First-principles data

Formula	Space group	System	Theory	Remark	Pairwise interaction energy ΔE_int (positive = repulsive) [eV]
Th₄Al₇Zn	C222₁	middle pair	r2SCAN+SOC	doubtful: it includes the strain energy of another functional's geometry	0.008
AlSi₅Ge₆	Cm	middle pair	PET-OMAD-S (machine-learned potential)	-	0.259